Calculated properties

crystal & symmetry & method & ratio of the lowest phonon gap's upper edge to its lower (1 if there is no gap) by a learned potential & zero-point energy by a learned potential [meV per atom] & vibrational entropy at 298 K by a learned potential [J/(mol K)] & harmonic heat capacity at 298 K by a learned potential [J/(mol K)] \\
\hline
KBiHfS4 & Pmm2 & PET-MAD, harmonic (on a structure that the potential relaxed and DFT didn't) & 1.05 & 31.5 & 245.0 & 163.1 \\